| compound | symmetry | functional | remark | result |
|---|---|---|---|---|
| V2CuAg2BaO8 | P-1, triclinic | r²SCAN | - | cell volume (28 atoms) 382.5 Å³; volume per atom 13.66 Å³ |
| alpha-Ta2C | P-3m1 | AM05 | - | cell volume V (Z = 1) 40.60 Å³; volume per atom 13.53 Å³ |
| Zr6CAs | R-3, rhombohedral | r²SCAN | - | conventional cell volume (hexagonal axes, 24 atoms) 486.1 Å³ |
| GaAlInAs3 | Cm, monoclinic | PET-MAD-S 1.6 (machine-learned potential) | - | volume of the unit cell 592.1 Å³; number of formula units Z 4 |
| c-In2O3 | - | revTPSS | - | volume of the conventional unit cell (Z = 16) 1062 Å³ |
| Li2GeVO5 | P4/nmm, tetragonal | r2SCAN+U | - | unit cell volume (18 atoms) 191.0 Å³ |
| CuNa5As2 | C2/m, monoclinic | GGA-PBEsol | - | conventional cell volume 357.7 Å³; number of formula units Z 2; volume per atom 22.36 Å³ |
| InFe5 | P-3m1, trigonal | SOGGA11 | - | conventional cell volume 83.46 Å³; number of formula units Z 1 |
| AuInNa6S4 | R-3, rhombohedral | GGA-PBE | - | volume of the conventional unit cell (hexagonal axes) 930.4 Å³; number of formula units Z 3 |
| Ni3Pt | R-3m, rhombohedral | vdW-DF2 | - | volume of the conventional unit cell (hexagonal axes, 12 atoms) 162.8 Å³ |
| mazorite (Ba3P2O8) | - | SevenNet-l3i5+D3(BJ) (machine-learned potential) | - | volume of the conventional unit cell (hexagonal axes, 39 atoms) 581.2 Å³; volume per atom 14.90 Å³ |
| Co5TiAs | P4/mmm, tetragonal | r²SCAN | doubtful | unit-cell volume 84.91 Å³; number of atoms in the cell 7 |
| BeBa3O4 | R-3c, rhombohedral | r²SCAN | - | unit cell volume (hexagonal axes, 48 atoms) 843.4 Å³ |
| body-centered cubic Ge | Im-3m, cubic | SCAN | - | unit cell volume (2 atoms) 36.69 Å³ |
| LaFCl2 | C2/c, monoclinic | SevenNet-0 (machine-learned potential) | - | unit-cell volume 389.5 Å³; number of formula units Z 4 |
| AlB2N3 | Cm, monoclinic | LDA | - | cell volume (Z = 2) 101.2 Å³; volume per atom 8.437 Å³ |
| GaAgSe2 | Ibam, orthorhombic | PET-OMat-S+D3(BJ) (machine-learned potential) | - | unit-cell volume (Z = 4) 355.3 Å³ |
| PbSn2HgTe4 | P2/m | GGA-PBEsol | - | unit cell volume 245.1 Å³; number of formula units Z 1 |
| Na3Si17 | Fd-3m, cubic | vdW-DF-cx | - | cell volume V (Z = 8) 3200 Å³ |
| FeC6N2H6S2Cl2 | C2/c, monoclinic | r2SCAN+rVV10 | - | unit-cell volume 934.8 Å³; number of atoms in the cell 76 |
| SnMgCs2Te4 | I-42m, tetragonal | GGA-PBEsol | - | unit cell volume (16 atoms) 605.7 Å³ |
| AgPd6Co | P4/mmm, tetragonal | r²SCAN | - | cell volume 119.0 Å³; number of formula units Z 1; volume per atom 14.88 Å³ |
| C6H17AsN2O5 | P-1 | MACE-MPA-0+D3(BJ) (machine-learned potential) | - | cell volume V (Z = 2) 539.4 Å³ |
| K3MgZn2Sb3O12 | C2 | SevenNet-l3i5 (machine-learned potential) | - | volume of the unit cell (42 atoms) 835.3 Å³ |